Calculated properties

* AlNiMnNb (F-43m, cubic): PET-OMat-S (machine-learned potential) unit-cell volume 216.0 Å³, number of atoms in the cell 16
* Co₆NbTa (P4/mmm, tetragonal): PBE unit-cell volume (8 atoms) 95.79 Å³
* Mg₁₂Rb₂CsAs₉ (Cmmm, orthorhombic): r2SCAN unit-cell volume (Z = 2) 1269 Å³, volume per atom 26.43 Å³
* Ga₃In₄BN₈ (Pm, monoclinic): PBE unit-cell volume 208.3 Å³, number of formula units Z 1
* In5Ga3Te4Se4 (Cm): rVV10 unit-cell volume 965.6 Å³, number of formula units Z 2
* LuAgOTe (P4/nmm): r2SCAN+rVV10 unit-cell volume 155.2 Å³, number of formula units Z 2
* RuSc₂Li (Fm-3m, cubic): r2SCAN unit-cell volume 277.1 Å³, number of formula units Z 4, volume per atom 17.32 Å³
* AcLa₂Na₃Te₆ (C2/m, monoclinic): r2SCAN unit-cell volume 856.3 Å³, number of atoms in the cell 24
* Nb₃Nd₂Si₄ (P2₁/c, monoclinic): r2SCAN unit-cell volume (18 atoms) 340.6 Å³, volume per atom 18.92 Å³
* PtW₄Ta₄C₄N₃ (P-6m2, hexagonal): PBEsol unit-cell volume (16 atoms) 178.9 Å³
* SrYO2 (P21/m): r2SCAN unit-cell volume 1486 Å³, number of formula units Z 20
* scandium niobate (ScNbO₄) (I4₁/amd, tetragonal): PBEsol unit-cell volume (24 atoms) 309.2 Å³, volume per atom 12.88 Å³
* ZrGeSiO6 (P2): r2SCAN unit-cell volume 163.8 Å³, number of formula units Z 1
* LuPd2Sb (Fm-3m): PBEsol unit-cell volume (16 atoms) 293.8 Å³, volume per atom 18.36 Å³
* Ba₇O₄I₆ (C2/m, monoclinic): r2SCAN+rVV10 unit-cell volume 1218 Å³, number of atoms in the cell 34
* La₈Si₇Ge (Cm, monoclinic): HSE03 unit-cell volume 826.8 Å³, number of atoms in the cell 32
* SrSn2Se4 (I222): r2SCAN+rVV10 unit-cell volume (14 atoms) 411.7 Å³, volume per atom 29.41 Å³
* RbAlH2F2 (P4/mmm): r2SCAN+rVV10 unit-cell volume 79.08 Å³, number of formula units Z 1, volume per atom 13.18 Å³
* Sc3Ni2CuAl3 (P-62m): r2SCAN unit-cell volume 143.5 Å³, number of atoms in the cell 9
* ZrSn2S2Se4 (P3m1): SCAN+rVV10 unit-cell volume (Z = 1) 226.3 Å³
* CuSrBaSb₂ (Cmc2₁, orthorhombic): HSE06 unit-cell volume 664.7 Å³, number of formula units Z 4
* NiCo₃ (P-6m2, hexagonal): PET-OMat-S (machine-learned potential) unit-cell volume 43.13 Å³, number of atoms in the cell 4, volume per atom 10.78 Å³
* AlZnPS (Pna2₁, orthorhombic): r2SCAN unit-cell volume 320.3 Å³, number of formula units Z 4
* C4H7N3Te2 (P21/c): r2SCAN+rVV10 (remark: doubtful: the cells may differ in a second way, such as a distortion that only some of them made, so their differences needn't come from the stated change) unit-cell volume 845.4 Å³, number of atoms in the cell 64, volume per atom 13.21 Å³
* VBS₃ (R-3, rhombohedral): r2SCAN+rVV10 unit-cell volume (hexagonal axes, 30 atoms) 515.7 Å³, volume per atom 17.19 Å³
* SrGaTlS4 (P4/nbm): HSE06 unit-cell volume (Z = 2) 352.5 Å³
* In₂Ni₉Ho (P4/mbm, tetragonal): r2SCAN unit-cell volume 319.4 Å³, number of formula units Z 2
* Ga₂AsTe (P6₃/mmc, hexagonal): PBEsol unit-cell volume (Z = 2) 170.7 Å³
* zinc metasilicate (ZnSiO₃) (R3c, rhombohedral): PBEsol+U unit-cell volume (hexagonal axes, 30 atoms) 253.2 Å³
* PtK₂At₆ (I4/mmm, tetragonal): r2SCAN+rVV10 unit-cell volume (18 atoms) 726.1 Å³
* B1 chromium nitride: PBE (remark: not the ground state; doubtful) unit-cell volume 71.83 Å³, number of atoms in the cell 8
* TiGe (P63/mmc): PBEsol unit-cell volume 83.41 Å³, number of atoms in the cell 4